compound & space group & system & method & remark & result \\
\hline
amorphous Hf71Al29 oxynitride with 30% N & - & - & r2SCAN+rVV10 & a learned potential made the glass & minimum thermal conductivity at 300 K (Cahill-Pohl model) 1.0 W/m·K; κ$_{min}$ (Cahill-Pohl, high-T limit) 1.2 W/m·K; v$_{L}$ 5.24 km/s; v$_{T}$ 2.83 km/s \\
PtGa & P213 & (210) surface, ending in PtGa over PtGa and PtGa & r²SCAN & - & surface energy γ 1.30 J m-2 \\
Gd(SeO3)Br & Pnma & - & r2SCAN shifted to the HSE06 gap & - & direct optical absorption onset E$_{onset}$ at 1 μm⁻¹ 5.60 eV; calculated offset of the absorption onset above the band gap 0.06 eV; direct optical absorption onset E$_{onset}$ at 10 μm⁻¹ 5.90 eV; 589 nm absorption coefficient due to k-conserving transitions 0.00 per μm; theoretical maximum power conversion efficiency of a 0.5 μm thick solar cell from direct absorption 0.0 % \\
HfAgB & Cmcm, no. 63 & - & r²SCAN & - & average net Bader charge per Hf atom 1.64 e; average net Bader charge per Ag atom -0.52 e; average net Bader charge per B atom -1.12 e \\
Mg$_{3}$GaO & Pm-3m, no. 221 & - & GGA-PBEsol & - & minimum optical phonon frequency ω$_{min}$ at the Γ point (imaginary modes negative) 158.5 cm-1; EPC constant λ 0.422; electron mean free path at 300 K 10.50 nm \\
ThVB$_{4}$ & Cmmm, no. 65 & - & r²SCAN & - & bulk elastic modulus 210 GPa \\
3R-MoSe$_{2}$ & - & conduction-band electrons & r2SCAN with spin–orbit coupling & The undoped crystal's own electrons and holes change the coefficient by 10 μV/K or more up to 10¹⁸ per cm³ at 900 K, and the second set's often at heavier doping and lower temperature too. Those values hang on the gap, and on giving electrons and holes the same relaxation time. r2SCAN usually makes a gap too narrow. HSE06 gives these bands a gap of 1.37 eV & Seebeck coefficient at 300 K and a carrier concentration of 1e+18 cm⁻³ -594 μV K⁻¹; Seebeck coefficient at 300 K and a carrier concentration of 1e+19 cm⁻³ -397 μV K⁻¹; Seebeck coefficient at 300 K and a carrier concentration of 1e+20 cm⁻³ -217 μV K⁻¹; Seebeck coefficient at 300 K and a carrier concentration of 1e+21 cm⁻³ -91 μV K⁻¹ \\
MgRhCuAu & Pmmm, no. 47 & - & r²SCAN & - & mean Bader basin volume V$_{Bader}$ of Mg 5.1 Å³; mean Bader basin volume V$_{Bader}$ of Rh 19.4 Å³; mean Bader basin volume V$_{Bader}$ of Cu 12.7 Å³; mean Bader basin volume V$_{Bader}$ of Au 21.2 Å³ \\
Zr$_{3}$Ir$_{7}$Si$_{4}$ & C2/m, no. 12 & - & r²SCAN & - & elastic tensor component C$_{44}$ 114 GPa; elastic tensor component C$_{55}$ 116 GPa; elastic tensor component C$_{66}$ 158 GPa; elastic tensor component C$_{15}$ -15.5 GPa; elastic tensor component C$_{25}$ 6.2 GPa; elastic tensor component C$_{35}$ 13.2 GPa \\
Ta3W & Cm & - & r²SCAN & - & density of states at the Fermi energy including spin-orbit interaction 1.02 per eV per atom; E$_{coh}$ with spin-orbit coupling 7.57 eV/atom \\
Ag$_{8}$Cu & P-31m, no. 162 & - & GGA-PBEsol & - & bulk elastic modulus 123 GPa \\
MnFe$_{3}$Al$_{4}$ & I4/mmm, no. 139 & double counting: fixed, bands: pbesol, kelvin: 600 & PBEsol+DMFT at 600 K with a fixed double counting, paramagnetic & - & gap in the paramagnetic DMFT spectral function 0.0 eV; largest long-lived local moment along one axis in paramagnetic DMFT 2.39 Bohr magnetons; largest DMFT instantaneous local moment m$_{inst}$ along the spin quantisation axis 2.81 Bohr magnetons \\
BaSrMgSbAs & Cmc2$_{1}$, no. 36 & at 600 K & r2SCAN+rVV10 & - & heat-carrier mean free path (median) 11 nm; thermal-conductivity-weighted median phonon group velocity 1.8 km/s; τ$_{median}$ of heat-conducting phonons 5.8 ps \\
Cs$_{2}$CdZnCl$_{6}$ & Fm-3m, no. 225 & - & r2SCAN+rVV10 & - & chlorine 3p occupation number per atom 5.7; band center ε_3p − E$_{VBM}$ of occupied Cl states -1.23 eV \\
Co$_{3}$SnB & Pm-3m, no. 221 & (111) facet & r²SCAN & - & surface energy γ 1.85 J m-2 \\
Cs$_{2}$CaCe$_{2}$S$_{6}$ & C2/m, no. 12 & - & r2SCAN+rVV10 & - & energy above the convex hull 32 meV atom⁻¹; cohesive energy (E$_{coh}$) 4.81 eV/atom; ρ 3.66 g/cm³ \\
TmCoC & P4$_{2}$/mmc, no. 131 & - & r²SCAN & - & mean Bader basin volume V$_{Bader}$ of Tm 14.2 Å³; mean Bader basin volume V$_{Bader}$ of Co 16.2 Å³; mean Bader basin volume V$_{Bader}$ of C 13.2 Å³ \\
Zr$_{3}$S$_{2}$Se$_{4}$ & C2/m, no. 12 & two-dimensional structure, 1 layer & r2SCAN+D3(BJ) & - & calculated minimum direct band gap 1.101 eV \\
HfSiO$_{4}$ & I4$_{1}$/amd, no. 141 & fluorine replacing oxygen paired with a silicon monovacancy & HSE06 & the host may rearrange around F_O–v_Si(0); F_O–v_Si can rearrange into a lower defect; v_Si(0) can rearrange into a lower defect; v_Si can rearrange into a lower defect & association energy (positive = bound) for neutral defects 6.58 eV \\
AuSbS$_{2}$ & C2/c, no. 15 & - & r2SCAN+rVV10 & - & elastic shear modulus 8.1 GPa; E 21.1 GPa; Poisson's coefficient ν 0.30; ρ 6.35 g/cm³; bulk modulus 16.0 GPa; universal anisotropy index A^U 7.3 \\
YCrPoO6 & P-31c & - & r²SCAN & - & density-of-states mass of conduction electrons 7.9 m_e; effective conduction band density of states (300 K) 5.6e+20 per cm³; energy separation to the next conduction band of the same spin 0.00 eV; effective hole mass 3.0 m_e; DOS effective mass m*$_{DOS}$ (holes) 5.2 m_e; valence band effective density of states N$_{v}$ at 300 K 3e+20 per cm³ \\
MoPt$_{5}$ & P-62m, no. 189 & - & r2SCAN-L & - & E$_{f}$ -0.16 eV/atom \\
Ca$_{0.108}$Mg$_{0.892}$O & Fm-3m, no. 225 & statistically disordered mixed crystal & HSE06 & - & calculated E$_{g}$^SOC 6.25 eV; calculated band gap bowing parameter 2.72 eV \\
Y15Bi4Mg5AsSe15 & Pmm2 & - & r2SCAN+rVV10 & - & lowest of the three principal plasma energies 0.81 eV; intermediate principal plasma energy normalized to the largest 0.97; solar-weighted absorptance of a planar surface 58 %; light transmittance τ$_{v}$ of a layer of thickness 200 nm under daylight illumination 2 %; plasmonic quality factor −ε$_{1}$/ε$_{2}$ at 555 nm 0.00; reflectivity at 555 nm 20 % \\
Li$_{4}$SeS & P4/mmm, no. 123 & - & HSE06 & - & calculated direct band gap 3.98 eV; calculated E$_{g}$^SOC 3.77 eV \\
PbSi$_{8}$C & R3m, no. 160 & - & PET-MAD-S 1.6 (machine-learned potential) & - & minimum optical phonon frequency ω$_{min}$ at the Γ point (imaginary modes negative) 40.48 cm-1 \\
MgZnSn2As4 & Pc & - & PET-OMat-S (machine-learned potential) & - & volume per atom 27.5 Å³/atom \\
RbY$_{3}$F$_{10}$ & Fm-3m, no. 225 & at 300 K & r²SCAN & - & frequency below which phonons contribute 50% of κ$_{L}$ in 100 nm grains 56 cm-1; frequency below which phonons contribute 90% of κ$_{L}$ in 100 nm grains 208 cm-1 \\
ScHfCoCu & F-43m, no. 216 & - & r²SCAN & - & Sc-projected spin moment magnitude from a calculation with spin-orbit coupling 0.19 Bohr magnetons; Hf-projected spin moment magnitude from a calculation with spin-orbit coupling 0.19 Bohr magnetons; Co-projected spin moment magnitude from a calculation with spin-orbit coupling 1.34 Bohr magnetons; net spin moment with SOC 0.49 μB per formula unit \\
SrSc2O4 & Cmcm & (130) surface, ending in SrO over 2 O & r²SCAN & - & outward displacement of the outermost O atoms relative to the slab centre 0.09 Å; outward displacement of the outermost Sr atoms relative to the slab centre 0.03 Å \\
ZnInAsTe & R3m, no. 160 & iron replacing zinc & r2SCAN+rVV10 with HSE06 band edges & further charges may be stable & 0–0 transition energy for electron capture starting from charge state +1 0.74 eV; d$_{FC}$ (electron capture, initial charge state +1) 0.09 eV; emission maximum assuming radiative electron capture by a center of charge +1 0.65 eV; free-to-bound emission linewidth at 300 K (electron capture in charge state +1) 0.16 eV \\
ZnWO3F2 & Cmcm & F vacancy & r2SCAN with HSE06 band edges & further charges may be stable & (+/0) defect level above the top of the valence band 4.43 eV; (+/0) defect level below the bottom of the conduction band 0.61 eV \\